Computed values

[r2SCAN, with independent particles] A15 trivanadium silicide: thin-film extinction coefficient (k) at λ = 365 nm = 3.57, film refractive index at 365 nm = 2.60